Simulation summary

SrLaAu2 (P4/mmm) by DFT-r2SCAN -> ΔH_f -0.8 eV per atom
Zr7B3 (P-3m1) by DFT-r2SCAN -> total magnetic moment per atom 0.0 Bohr magnetons per atom
SnSe2 (R-3m), freestanding sheet, 1 layer by HSE06+D3 -> surface electron affinity χ 5.0 eV; vs expt.: SnSe2 (P-3m1): surface electron affinity 5.18 eV (n-type)
Y4Bi3Te (I4/mmm) by r²SCAN+rVV10 -> Y 4d projected DOS at the Fermi level (states/eV per Y atom) 0.41, Bi 6s projected DOS at the Fermi level (states/eV per Bi atom) 0.002, Bi 6p projected DOS at the Fermi level (states/eV per Bi atom) 0.074, Te 5s projected DOS at the Fermi level (states/eV per Te atom) 0.002, Te 5p projected DOS at the Fermi level (states/eV per Te atom) 0.046
Y2Zn2Al (Cmmm) by DFT-r2SCAN -> reflectance at 450 nm 50 %, reflectance at 550 nm 45 %, reflectance at 633 nm 50 %, reflectance at 650 nm 52 %
γ-SnF2 by DFT-r2SCAN -> position of the strongest Raman peak 372 cm^-1, area percentage of the strongest Raman peak 28, scattering efficiency of the strongest Raman-active phonon 93 ×10⁻⁹ per cm per sr, total Raman scattering efficiency 330 ×10⁻⁹ per cm per sr, average electronic permittivity ε_el 3.23
Ti3Mo2Al (P4/mmm) by DFT-PBEsol -> second-order elastic constant C33 222.9 GPa, second-order elastic constant C44 22.17 GPa, direction-averaged ω_p 5.215 eV, in-plane Drude plasma frequency 6.020 eV, intraband plasma frequency ω_p (E ∥ c) 3.016 eV, direction-averaged ρλ 7.734 10⁻¹⁶ Ω m²
HgBeTe2 (I-42d), hole-type charge carriers by r²SCAN+SOC -> (S²σ/τ)_max at T = 300 K 5.5 ×10¹⁰ W/(m K² s), (S²σ/τ)_max at T = 600 K 16 ×10¹⁰ W/(m K² s), (S²σ/τ)_max at T = 900 K 31 ×10¹⁰ W/(m K² s)